Simulation summary

BaRh2Sn2 [P4/nmm] was studied in r²SCAN, where its minimum Rh–Sn interatomic distance equals 2.66 Å and its minimum Ba–Rh interatomic distance equals 3.54 Å. Within r2SCAN+rVV10, monolayer SnSe2 on NbS2 is found to have an unrelaxed W_sep of 0.258 J/m², an equilibrium interlayer distance deq of 3.311 Å, a WF of the contact of 6.291 eV and a change in vacuum level upon adsorption of the 2D material of -0.251 eV.